At the r2SCAN level, MgMnRh2 [Fm-3m] shows a magnetic moment of 0.00 μB per formula unit.
At the revTPSS level, FeCoPd [I4mm] (remark: another spin order may be lower) shows a magnetic moment of 5.05 μB per formula unit.
At the r2SCAN level, Os₂Si [Pnma] shows a magnetic moment of 0.00 μB per formula unit.
At the r2SCAN level, YMgIn [P6̄2m] shows a magnetic moment of 0.00 μB per formula unit.
At the HSE06+D3 level, Ca5TeSe3S [R3m] shows a magnetic moment of 0.00 μB per formula unit.
At the r2SCAN+U level, BaMnAlF₇ [C2/c] shows a magnetic moment of 0.00 μB per formula unit.
According to r2SCAN, Ca₂AlVO₆ [R3̄] has a magnetic moment of 0.00 μB per formula unit.
According to r2SCAN+U, KFe₂F₆ [Imm2] has a magnetic moment of 1.00 μB per formula unit.